First-principles data

MgSrH₄ (Cmc2₁, #36) | r²SCAN | total magnetic moment per atom 0.00 μB/atom